Computed values

amorphous Ni56Ta28P16 was studied in DFT-r2SCAN (remark: a learned potential made the glass), where its density of states at the Fermi level equals 0.63 per eV per atom and its Sommerfeld constant from the bare density of states equals 1.8 ×10⁻⁴ k_B/K per atom.

Ni<sub>50</sub>W<sub>38</sub>B<sub>12</sub> glass (at.%) was studied in DFT-r2SCAN (remark: a learned potential made the glass), where its density of states at the Fermi level equals 0.73 per eV per atom and its Sommerfeld constant from the bare density of states equals 2.0 ×10⁻⁴ k_B/K per atom.

Cu<sub>58</sub>Zr<sub>42</sub> glass (at.%) was studied in DFT-r2SCAN (remark: a learned potential made the glass), where its density of states at the Fermi level equals 0.73 per eV per atom and its Sommerfeld constant from the bare density of states equals 2.0 ×10⁻⁴ k_B/K per atom.

Ti<sub>55</sub>Ta<sub>30</sub>Cu<sub>15</sub> glass (at.%) was studied in DFT-r2SCAN (remark: a learned potential made the glass; some cells are partly ordered), where its density of states at the Fermi level equals 1.1 per eV per atom and its Sommerfeld constant from the bare density of states equals 3.0 ×10⁻⁴ k_B/K per atom.

W<sub>70</sub>Si<sub>30</sub> glass was studied in DFT-r2SCAN (remark: a learned potential made the glass), where its density of states at the Fermi level equals 0.52 per eV per atom and its Sommerfeld constant from the bare density of states equals 1.4 ×10⁻⁴ k_B/K per atom.

Within DFT-r2SCAN, Mo<sub>60</sub>B<sub>40</sub> glass (remark: a learned potential made the glass) is found to have a density of states at the Fermi level of 0.48 per eV per atom and a Sommerfeld constant from the bare density of states of 1.3 ×10⁻⁴ k_B/K per atom.

Within DFT-r2SCAN, amorphous Zr50Mo38N12 (remark: a learned potential made the glass; some cells are partly ordered) is found to have a density of states at the Fermi level of 0.79 per eV per atom and a Sommerfeld constant from the bare density of states of 2.3 ×10⁻⁴ k_B/K per atom.

W<sub>59</sub>Cu<sub>41</sub> glass (at.%) was studied in DFT-r2SCAN (remark: a learned potential made the glass), where its density of states at the Fermi level equals 0.58 per eV per atom and its Sommerfeld constant from the bare density of states equals 1.7 ×10⁻⁴ k_B/K per atom.

Within DFT-r2SCAN, Sm5Ga3 [I4/mcm] is found to have a density of states at the Fermi level of 0.84 per eV per atom, a γ<sub>bare</sub> of 15.76 mJ/(mol K²), a density ρ of 7.34 g/cm^3 and a net magnetic moment excluding 4f moments of 1.07 μB per formula unit.

Ta<sub>60</sub>Hf<sub>35</sub>N<sub>5</sub> glass (at.%) was studied in DFT-r2SCAN (remark: a learned potential made the glass; some cells are partly ordered), where its density of states at the Fermi level equals 0.85 per eV per atom and its Sommerfeld constant from the bare density of states equals 2.4 ×10⁻⁴ k_B/K per atom.

amorphous Zr67B19La14 was studied in DFT-r2SCAN (remark: a learned potential made the glass), where its density of states at the Fermi level equals 0.94 per eV per atom and its Sommerfeld constant from the bare density of states equals 2.6 ×10⁻⁴ k_B/K per atom.

Within r²SCAN+U, V<sub>2</sub>Yb<sub>2</sub>O<sub>7</sub> pyrochlore is found to have a density of states at the Fermi level of 0.55 per eV per atom, a γ<sub>bare</sub> of 14.2 mJ/(mol K²), a density ρ of 7.62 g/cm^3 and a SOC-corrected formation energy of -3.001 eV atom⁻¹.

Ni<sub>50</sub>Mo<sub>32</sub>W<sub>18</sub> glass (at.%) was studied in DFT-r2SCAN (remark: a learned potential made the glass; some cells are partly ordered), where its density of states at the Fermi level equals 0.88 per eV per atom and its Sommerfeld constant from the bare density of states equals 2.5 ×10⁻⁴ k_B/K per atom.

Within DFT-r2SCAN, W<sub>75</sub>Zr<sub>25</sub> glass (remark: a learned potential made the glass; some cells are partly ordered) is found to have a density of states at the Fermi level of 0.78 per eV per atom and a Sommerfeld constant from the bare density of states of 2.2 ×10⁻⁴ k_B/K per atom.

Cu<sub>43</sub>Ni<sub>16</sub>Zr<sub>11</sub>B<sub>30</sub> glass (at.%) was studied in DFT-r2SCAN (remark: a learned potential made the glass), where its density of states at the Fermi level equals 0.37 per eV per atom and its Sommerfeld constant from the bare density of states equals 1.06 ×10⁻⁴ k_B/K per atom.

Within DFT-r2SCAN, Mg<sub>70</sub>Cu<sub>21</sub>Au<sub>9</sub> glass (at.%) (remark: a learned potential made the glass) is found to have a density of states at the Fermi level of 0.28 per eV per atom and a Sommerfeld constant from the bare density of states of 0.81 ×10⁻⁴ k_B/K per atom.

Hf<sub>70</sub>Cu<sub>30</sub> glass was studied in DFT-r2SCAN (remark: a learned potential made the glass), where its density of states at the Fermi level equals 0.86 per eV per atom and its Sommerfeld constant from the bare density of states equals 2.4 ×10⁻⁴ k_B/K per atom.

Mo<sub>57</sub>Zn<sub>19</sub>N<sub>24</sub> glass (at.%) was studied in DFT-r2SCAN (remark: a learned potential made the glass), where its density of states at the Fermi level equals 0.51 per eV per atom and its Sommerfeld constant from the bare density of states equals 1.4 ×10⁻⁴ k_B/K per atom.

Within DFT-r2SCAN, Ni<sub>51</sub>Ta<sub>49</sub> glass (at.%) (remark: a learned potential made the glass) is found to have a density of states at the Fermi level of 0.82 per eV per atom and a Sommerfeld constant from the bare density of states of 2.3 ×10⁻⁴ k_B/K per atom.

RhCoSr<sub>2</sub>O<sub>6</sub> [C2/m] was studied in r²SCAN+U, where its density of states at the Fermi level equals 0.23 per eV per atom, its γ<sub>bare</sub> equals 5.4 mJ/(mol K²) and its density ρ equals 6.03 g/cm^3.

W<sub>75</sub>Al<sub>18</sub>Ta<sub>7</sub> glass (at.%) was studied in DFT-r2SCAN (remark: a learned potential made the glass; some cells are partly ordered), where its density of states at the Fermi level equals 0.58 per eV per atom and its Sommerfeld constant from the bare density of states equals 1.7 ×10⁻⁴ k_B/K per atom.

W<sub>62</sub>Si<sub>38</sub> glass (at.%) was studied in DFT-r2SCAN (remark: a learned potential made the glass), where its density of states at the Fermi level equals 0.49 per eV per atom and its Sommerfeld constant from the bare density of states equals 1.3 ×10⁻⁴ k_B/K per atom.

Ni<sub>50</sub>W<sub>10</sub>Ta<sub>6</sub>B<sub>34</sub> glass (at.%) was studied in DFT-r2SCAN (remark: a learned potential made the glass), where its density of states at the Fermi level equals 0.51 per eV per atom and its Sommerfeld constant from the bare density of states equals 1.4 ×10⁻⁴ k_B/K per atom.

amorphous Mg70Ga20Zn10 was studied in DFT-r2SCAN (remark: a learned potential made the glass), where its density of states at the Fermi level equals 0.34 per eV per atom and its Sommerfeld constant from the bare density of states equals 0.95 ×10⁻⁴ k_B/K per atom.